Computed values

| Formula | Symmetry | Theory | Result |
|---|---|---|---|
| AgZn3 | Imm2 | r²SCAN | unit cell volume (Z = 2) 118.9 Å³ |
| SnO2 (tin dioxide) | C2/m, monoclinic | PET-OMat-S (machine-learned potential) | unit cell volume (Z = 6) 263.7 Å³; volume per atom 14.65 Å³ |
| RbLi2F3 | I4/mmm, tetragonal | GGA-PBEsol | unit cell volume 145.7 Å³; number of atoms in the cell 12 |
| Ba4Zr3Se10 | I4/mmm | MACE-MPA-0 (machine-learned potential) | unit cell volume (Z = 2) 1036 Å³ |
| Nb3Pb | Cmcm, orthorhombic | r²SCAN | unit cell volume (16 atoms) 311.3 Å³; volume per atom 19.46 Å³ |
| CuHgSI | Pna2_1, orthorhombic | r²SCAN | unit cell volume 424.3 Å³; number of atoms in the cell 16; volume per atom 26.52 Å³ |
| Y5SnSe5 | C2/m, monoclinic | r²SCAN | unit cell volume 602.6 Å³; number of atoms in the cell 22 |
| WMn4B2 | Cmmm, orthorhombic | r²SCAN | unit cell volume 149.2 Å³; number of formula units Z 2 |
| LuCoO3 (lutetium cobaltite) | P-3m1, trigonal | r2SCAN+U | unit cell volume (10 atoms) 118.1 Å³ |
| Sc8AsPBi6 | Immm, orthorhombic | GGA-PBEsol | unit cell volume 777.7 Å³; number of formula units Z 2 |
| Bi4O5S | P1 | r2SCAN+rVV10 | unit cell volume 701.2 Å³; number of atoms in the cell 40 |
| ZrWTi3C5 | R3m, rhombohedral | r²SCAN | unit cell volume (hexagonal axes, 30 atoms) 322.9 Å³ |